Calculated properties

With HSE06, we obtain for TbRh₂Ge₂(100) [I4/mmm] (8.2 Å thick film) (remark: doubtful: it includes the strain energy of another functional's geometry) a specific surface energy of 0.7 J m⁻².
With r2SCAN, we obtain for B₂SO₆ [Ibam] a formation energy relative to the convex hull of 34 meV/atom, an E_coh per atom of 5.52 eV per atom and a density ρ of 2.86 g cm⁻³.
With r2SCAN, we obtain for Ba₈AgAu₄ [C2/m] a nearest-neighbour spacing d(Au–Au) of 3.10 Å, a nearest-neighbour bond length d(Ba–Au) of 3.22 Å and a nearest-neighbour bond length d(Ba–Ag) of 3.63 Å.
With r2SCAN, we obtain for RbSi₃BO₈ [C2] a formation enthalpy of -2.9 eV per atom.